DFT results

cubic ordered Cd0.25Hg0.75Te in No. 215 / DFT (PBEsol) / directionally averaged linear coefficient of thermal expansion (CTE) at 300 K: 5.610 10⁻⁶/K / mean Gruneisen parameter ⟨γ⟩ (300 K): 0.598 / Cp at 300 K: 49.08 J/(mol K) / entropy (298.15 K): 103.42 J/(mol K)
gamma-CuI in F-43m / PET-OMAD-S (machine-learned potential) / directionally averaged linear coefficient of thermal expansion (CTE) at 300 K: 12.97 10⁻⁶/K / mean Gruneisen parameter ⟨γ⟩ (300 K): 1.237 / Cp at 300 K: 49.28 J/(mol K) / entropy (298.15 K): 89.80 J/(mol K) [lab value: linear thermal expansion coefficient 19.2 10⁻⁶/K, heat capacity 54.1 J/(mol K) (298 K), standard entropy 96.7 J/(mol K) (298 K)]
LiZn3 in P63/mmc / PET-OMAD-S (machine-learned potential) / directionally averaged linear coefficient of thermal expansion (CTE) at 300 K: 33.97 10⁻⁶/K / mean Gruneisen parameter ⟨γ⟩ (300 K): 2.375 / Cp at 300 K: 98.44 J/(mol K) / entropy (298.15 K): 133.32 J/(mol K)
L12 CuPd3 / DFT (PBEsol) / directionally averaged linear coefficient of thermal expansion (CTE) at 300 K: 11.02 10⁻⁶/K / mean Gruneisen parameter ⟨γ⟩ (300 K): 2.201 / Cp at 300 K: 99.60 J/(mol K) / entropy (298.15 K): 137.76 J/(mol K)